HSE06 predicts that the Ge 3d5/2 core level of Ag4HgGe2S7 (Cc) has a VBM-referenced binding energy (BE) of 29.61 eV. r2SCAN predicts that cubic CaEuReH6 (No. 216) has a minimum rhenium–hydrogen bond distance d_min of 1.77 Å, a minimum calcium–hydrogen bond distance d_min of 2.61 Å and a minimum europium–hydrogen bond distance d_min of 2.61 Å. r2SCAN+rVV10 predicts that CoTh2I2 (C2/m) has a N(EF) including spin-orbit coupling of 0.48 per eV per atom. HSE06 predicts that NiPdPtSn (P4/nmm) has a calculated bandgap of 0.00 eV. r2SCAN + SOC gives holes in orthorhombic MgZnSnO4 (No. 74) a Seebeck coefficient at 300 K and a carrier concentration of 1e+18 cm⁻³ of 713 uV/K, a Seebeck coefficient at 300 K and a carrier concentration of 1e+19 cm⁻³ of 515 uV/K, a Seebeck coefficient at 300 K and a carrier concentration of 1e+20 cm⁻³ of 319 uV/K and a Seebeck coefficient at 300 K and a carrier concentration of 1e+21 cm⁻³ of 149 uV/K. PBEsol+SOC gives tetragonal KMnTe2 (No. 119) a net magnetization of 1.00 Bohr magnetons per atom. r2SCAN with HSE06 band edges predicts that Li on Rb's site in Rb2Li14Pb3O14 (Immm) (in the growth that favours it most) has a midgap formation energy of 0.72 eV. r2SCAN gives rhombohedral AgZnIn2 (No. 166) an ε′(633 nm) of -26 and an imaginary part of the relative permittivity at 633 nm of 21. optPBE-vdW predicts that Pt substituting for Ru in BaRu4Sb12 (Im-3) (1 in 8) (remark: doubtful: it includes the strain energy of another functional's geometry) has a substitution energy of -1.36 eV. r2SCAN gives cubic CaLaAgAl (No. 216) an absorption cross section per unit volume of a small sphere in water from 400 to 700 nm of 26 μm²/μm³ and an absorption cross section per unit volume of a small sphere in water from 700 to 1350 nm of 7.4 μm²/μm³. r2SCAN gives orthorhombic LaAu10Zn2 (No. 69) an average QTAIM atomic volume of La of 20.8 Å³, an average QTAIM atomic volume of Au of 19.9 Å³ and an average QTAIM atomic volume of Zn of 11.3 Å³. r2SCAN gives rhombohedral ordered Mg2Sn0.5Si0.5 (No. 166) (at a temperature of 300 K) a κph ∥ a of 5.6 W/mK, a b-axis lattice thermal conductivity of 5.6 W/mK and a lattice thermal conductivity along the c axis of 4.5 W/mK. Measurements on Mg2Sn0.5Si0.5 (alloy, Fm-3m) find a thermal conductivity of 1.9 W/(m K) (298 K, lattice part). r2SCAN predicts that hexagonal Ca2Cu3Si (No. 194) has an ε2^inter(0.5 eV) of 32, an ε2^inter(0.75 eV) of 29, an ε2^inter(1 eV) of 51, an ε2^inter(1.25 eV) of 24, an ε2^inter(1.5 eV) of 25 and an ε2^inter(2 eV) of 13. HSE06 predicts that tetragonal MnAu7 (No. 139) has a calculated bandgap of 0.00 eV. r2SCAN+rVV10 with HSE06 band edges predicts that a Sr_In center in InAs has an unpaired-spin count for q = 0 of 1 and an unpaired-spin count for q = -1 of 0.00. r2SCAN predicts that orthorhombic TiV2Sb (No. 40) has a DOS at the Fermi level of 1.06 per eV per atom.